Within DFT (r2SCAN), HoHO [F-43m] is found to have an electronic permittivity of 4.43, an ionic permittivity of 10.2, a refractive index of 2.10, a birefringence of 0.000, a reflectance below the gap of 0.126 and an electronic polarisability of 4.56 Å³ per formula unit.